DFT results

Formula, Space group, Method, Net magnetic moment [μB per atom]
orthorhombic NaEuPO4, "Cmcm, No. 63", r2SCAN, 1.00
Fe4Zn9, I-43m, r2SCAN, 0.80
monoclinic Rh4Ni3, "Cm, No. 8", optB88-vdW, 0.26
TlCu2F4, C2/c, r2SCAN, 0.14